First-principles data

Y2RhPtGa4 (space group Amm2) by r²SCAN -> zz component of the Rh electric-field-gradient tensor in its principal axis system 4.10 ×10²¹ V/m², asymmetry parameter of the electric field gradient at Rh 0.78
Cu₂AgPS₄ (space group I4̄2m, no. 121), S self-interstitial (Sᵢ) by r2SCAN with HSE06 band edges -> number of unpaired electrons (q = +1) 1, number of unpaired electrons (q = 0) 0.00, number of unpaired electrons (q = -2) 0.00
copper zinc fluoride (Cu₂ZnF₈) (space group P2₁/c, no. 14) by r²SCAN (remark: without LO-TO splitting) -> top zone-centre optical mode 698 cm-1
scheelite-type europium vanadate by r²SCAN -> effective DOS N_v (T = 300 K) 2.7e+20 cm⁻³, separation of the two highest valence bands in the VBM spin channel 0.00 eV, separation of the valence-band edges of the two spin channels 0.16 eV
Sr-Zn-Al compound Sr₃Zn₃Al₈ (space group Immm, no. 71) by r²SCAN -> bare Drude plasma energy 4.00 eV, lowest principal unscreened plasma frequency 3.62 eV, lowest plasmon energy ħω_pl 12.60 eV, negative of the ratio of the real to the imaginary part of the permittivity at 633 nm 0.21, solar absorptance α_s (opaque) 35 %, visible light transmittance of a 10 nm film 16 %
double perovskite lanthanum magnesium titanate by r²SCAN -> Ti a-axis RMS displacement at 298 K 0.062 angstrom, b-axis RMS displacement of Ti at 298 K 0.063 angstrom, root mean square atomic displacement (Ti, ∥ c, 298 K) 0.062 angstrom, O a-axis RMS displacement at 298 K 0.080 angstrom, b-axis RMS displacement of O at 298 K 0.085 angstrom, root mean square atomic displacement (O, ∥ c, 298 K) 0.082 angstrom
iron boride (Fe₇B₃) (space group P6₃mc, no. 186), substitutional C impurity at the B site (C_B), 1 in 12 by HSE (remark: doubtful: it includes the strain energy of another functional's geometry) -> energy of substitution 1.40 eV
palladium gallium antimonide (PdGaSb) (space group F4̄3m, no. 216) by r²SCAN -> N_4d(E_F) of Pd in states/(eV·Pd atom) 0.21, N_4s(E_F) of Ga in states/(eV·Ga atom) 0.15, N_4p(E_F) of Ga in states/(eV·Ga atom) 0.18, N_5s(E_F) of Sb in states/(eV·Sb atom) 0.065, N_5p(E_F) of Sb in states/(eV·Sb atom) 0.32
Y-Co-Sn compound YCoSn₂ (space group Cmcm, no. 63) by r²SCAN -> N_4d(E_F) of Y in states/(eV·Y atom) 0.44, N_3d(E_F) of Co in states/(eV·Co atom) 0.63, N_5s(E_F) of Sn in states/(eV·Sn atom) 0.038, N_5p(E_F) of Sn in states/(eV·Sn atom) 0.19
Y3MgRuIr2Zn2 (space group Amm2) by r²SCAN -> ⟨V_Bader⟩(Y) 15.0 Å3, ⟨V_Bader⟩(Mg) 6.6 Å3, ⟨V_Bader⟩(Ru) 27.7 Å3, ⟨V_Bader⟩(Ir) 30.6 Å3, ⟨V_Bader⟩(Zn) 16.6 Å3
Sm-Mg-Pt compound SmMgPt (space group P6̄2m, no. 189) by r²SCAN -> Fermi-level density of states g(E_F) in the presence of SOC 0.76 per eV per atom
PbEuO₂H₂Br₂ (space group Cm, no. 8) by r2SCAN+U -> T_MF 1.6 K, Weiss temperature θ_W 1.6 K
In₂Cu₂STe₃ (space group C2, no. 5) by MS1 (remark: doubtful: the gap is so narrow that the bands may be inverted) -> effective mass of electrons 0.04 mₑ
La2Tc2Br (space group P63/mmc) by r2SCAN+rVV10 -> average interband ε₂ between 800 and 2500 nm 22
HfCu2Au (space group Pmmn) by r²SCAN -> lightness in the CIE L*a*b* color space 76, CIE a* 1, CIELAB yellow-blue coordinate b* 2, C* (CIELAB color) 2
Ta-Au compound Ta₂Au (space group Fmmm, no. 69) by r²SCAN -> a 3.658 angstrom, b-axis lattice constant 4.290 angstrom, unit cell dimension c 13.42 angstrom, density 17.62 g/cc, average distance from each atom to its closest neighbor 2.819 angstrom, minimum distance between any two atoms 2.819 angstrom
hafnium platinum indium antimonide (Hf₂Pt₂InSb) (space group I4̄2d, no. 122), (1 1 0) surface, 6.7 Å film by r2SCAN+D3(BJ) -> work function 4.36 eV
Ga₂La₄O₉ cuspidine by HSE -> high-frequency dielectric constant 3.51, refractive index 1.87, Δn 0.018, reflectance in the transparent region below the gap 0.093, clamped-ion polarisability 26.7 Å³ per formula unit
copper barium tin selenide (space group Ama2, no. 40) by HSE06 + SOC -> intrinsic electron or hole concentration at 900 K 8.2e+15 cm⁻³
Mg-Rh-Al compound MgRh₃Al₂ (space group P4/mmm, no. 123) by r²SCAN -> average Mg Bader charge 1.59 e, average Rh Bader charge -1.91 e, average Al Bader charge 2.06 e
tetrapalladium sulfide (space group P4̄2₁c, no. 114), +3.6% uniaxial strain along [100] by GGA-PBEsol -> computed bandgap 0.00 eV
yttrium chromium boride (YCr₂B₆) (space group Immm, no. 71) by r²SCAN -> distance between nearest boron atoms 1.73 angstrom, minimum Cr–B interatomic distance 2.11 angstrom, minimum Y–B interatomic distance 2.79 angstrom
CuBSSe (space group I2₁2₁2₁, no. 24) by GGA-PBEsol -> static dielectric constant κ 10.4
lanthanum yttrium copper oxide (La₂YCu₃O₆) (space group C2/m, no. 12), +1.5% biaxial strain in the (001) plane by HSE -> computed minimum direct band gap 3.919 eV